r2SCAN predicts that FeIr4Al5 intermetallic (No. 123) has a shear modulus μ of 147 GPa, a Young's modulus (Y) of 367 GPa, a ν of 0.25, a density ρ of 12.3 g/cc, a bulk modulus B of 243 GPa and an A^U of 0.00.
r2SCAN with HSE06 band edges gives a missing Ga atom in ZnGa3ON3 (No. 1) (site 1a: 0.5 0.0 0.51) (remark: further charges may be stable) a ZPL of the conduction-band-to-defect transition (initial charge state +1) of 1.38 eV and a lattice reorganization energy λ (e⁻ capture, initial q = +1) of 1.44 eV.
r2SCAN predicts that Cu3Ir4Sn2 (P-3m1) (on the lattice of Cu3Ir4Ge2) has a near-Fermi-level density of states (DOS, window half-width ≈ 0.2 eV) of 0.483 states/eV per atom.
r2SCAN predicts that Ca6IrAu intermetallic (No. 163) has an unscreened free-carrier plasma energy ħω_p of 2.13 eV, a lowest plasmon energy ħω_pl of 10.23 eV, a plasmonic figure of merit −ε′/ε″ at 633 nm of 0.91, an opaque-surface solar absorptance α_sol of 37 %, a T_lum (film thickness 10 nm) of 50 % and a spectral width of the hyperbolic regime of 0.00 eV.
r2SCAN+rVV10 with HSE06 band edges gives the tetragonal SnO (001)/cubic SrSe (100) interface a barrier height for holes going from SnO to SrSe of 0.835 eV and a barrier height for electrons going from SrSe to SnO of -1.86 eV.
r2SCAN + SOC predicts that Tm2CdGe2 (thulium cadmium germanide) (No. 127) (remark: The undoped crystal's own electrons and holes change the coefficient by 10 μV/K or more up to 10²¹ per cm³ at 300 K, up to 10²¹ at 600 K and up to 10²¹ at 900 K, and the second set's often at heavier doping and lower temperature too. Those values, of which some even have their sign reversed, hang on the overlap, and on giving electrons and holes the same relaxation time. r2SCAN can close a real gap. In the DFT code and without spin-orbit coupling, HSE06 gives these bands no gap) has a σa/τ (undoped, 300 K) of 170 ×10¹⁸ per Ω m s, a σa/τ (undoped, 600 K) of 170 ×10¹⁸ per Ω m s, a σa/τ (undoped, 900 K) of 170 ×10¹⁸ per Ω m s, an undoped electrical conductivity over relaxation time along the c axis at room temperature of 250 ×10¹⁸ per Ω m s, an undoped electrical conductivity over relaxation time along the c axis at 600 K of 250 ×10¹⁸ per Ω m s and an undoped electrical conductivity over relaxation time along the c axis at 900 K of 240 ×10¹⁸ per Ω m s.
r2SCAN gives Ba3Au2In3 (Cmcm) an interband part of Im ε(ω) at a photon energy of 3 eV of 11 and an interband part of Im ε(ω) at a photon energy of 5 eV of 4.5.
r2SCAN+rVV10 gives a cubic ScAl3 (111)/L12 NbIr3 (111) stack a work per unit area to separate the interface into two free surfaces of 4.98 J/m², a minimum interfacial distance of 2.67 Å and a ΔΦ (ScAl3 relative to NbIr3) of -0.91 eV.
r2SCAN predicts that Fe3Pt4Ag (P4/mmm) has a mean atoms-in-molecules (AIM) charge on Fe of 0.82 e, a mean atoms-in-molecules (AIM) charge on Pt of -0.67 e and a mean atoms-in-molecules (AIM) charge on Ag of 0.20 e.
r2SCAN gives LaY2Co intermetallic (No. 63) a largest magnetic moment from the spin density integrated over an atomic sphere of 0.24 Bohr magnetons.
r2SCAN predicts that RbAgRhF6 (rubidium silver rhodium fluoride) (No. 149) has an energy above hull (E_hull) of 34 meV atom⁻¹, a cohesive energy Ec of 3.56 eV per atom and a density ρ of 4.00 g/cc.
r2SCAN+D3(BJ)+SOC gives TaNb2VS10 (tantalum niobium vanadium sulfide) (No. 6) (remark: doubtful: the cell and its end members may not have kept one structure) an excess enthalpy over a mechanical mixture of Pm Nb3VS10 and Pm Ta3VS10 of 0.203 meV atom⁻¹.